Computed values

Ni2ZrSb [P6_3/mmc, hexagonal] by PBEsol with spin–orbit coupling → superconducting gap 0.077 meV, London penetration depth 77 nm, coherence length 520 nm, Sommerfeld coefficient with phonon enhancement 10 mJ/(K² mol of formula units), states of both spins at Fermi level 0.75 per eV per atom, plasma energy 3.1 eV
ThCu2 [P6/mmm, hexagonal] by PBEsol with spin–orbit coupling → superconducting gap 0.10 meV, London penetration depth 55 nm, coherence length 590 nm, Sommerfeld coefficient with phonon enhancement 7.7 mJ/(K² mol of formula units), states of both spins at Fermi level 0.72 per eV per atom, plasma energy 4.4 eV
LaPdTl [P-62m, hexagonal] by r²SCAN → superconducting gap 0.28 meV, gap spread 19 %, London penetration depth 78 nm, coherence length 160 nm, Sommerfeld coefficient with phonon enhancement 9.5 mJ/(K² mol of formula units), states of both spins at Fermi level 0.81 per eV per atom
SrHg2In2 [I4/mmm] by PBEsol with spin–orbit coupling → superconducting gap 0.062 meV, London penetration depth 46 nm, coherence length 2000 nm, Sommerfeld coefficient with phonon enhancement 6.4 mJ/(K² mol of formula units), states of both spins at Fermi level 0.37 per eV per atom, plasma energy 5.3 eV
WNiP [P-62m] by r²SCAN → superconducting gap 1.7 meV, gap spread 24 %, London penetration depth 93 nm, coherence length 13 nm, Sommerfeld coefficient with phonon enhancement 13 mJ/(K² mol of formula units), states of both spins at Fermi level 0.93 per eV per atom
Y2Au [Pnma, orthorhombic] by r²SCAN → superconducting gap 0.065 meV, London penetration depth 100 nm, coherence length 570 nm, Sommerfeld coefficient with phonon enhancement 8.9 mJ/(K² mol of formula units), states of both spins at Fermi level 0.87 per eV per atom, plasma energy 2.4 eV
SrAuIn3 [I4mm, tetragonal] by PBEsol with spin–orbit coupling → superconducting gap 0.037 meV, London penetration depth 43 nm, coherence length 3400 nm, Sommerfeld coefficient with phonon enhancement 6.7 mJ/(K² mol of formula units), states of both spins at Fermi level 0.40 per eV per atom, plasma energy 5.5 eV
ScNiSi3 [Cmmm] by r²SCAN → superconducting gap 0.12 meV, gap spread 140 %, London penetration depth 56 nm, coherence length 810 nm, Sommerfeld coefficient with phonon enhancement 4.1 mJ/(K² mol of formula units), states of both spins at Fermi level 0.24 per eV per atom